First-principles data

| Compound | Space group | Method | Remark | Mean electron effective mass [m_e] |
|---|---|---|---|---|
| C20H10N4O4 | Cmce | r²SCAN+rVV10 | - | 5.00 |
| AlGaS2Se | Cmc21 | r2SCAN meta-GGA | doubtful | 0.42 |
| LiAgV2O4F4 | P2/c | r2SCAN meta-GGA | - | 20.00 |
| Pb3TeO6 | R-3 | r2SCAN meta-GGA | - | 1.00 |
| Li6H4O | Cmcm | r2SCAN meta-GGA | - | 0.75 |
| Na4Cd2Si3O10 | C2/c | r2SCAN meta-GGA | - | 0.46 |
| CsAcO2 | P63/mmc | r2SCAN meta-GGA | - | 0.57 |
| Cs2LiGeBr5 | Cmc21 | r²SCAN+rVV10 | - | 0.79 |